Compound; Symmetry; Case; Functional; E_surf [J/m^2]
SbSI; P-3m1, #164; (01-11) facet; r²SCAN+D4; 0.14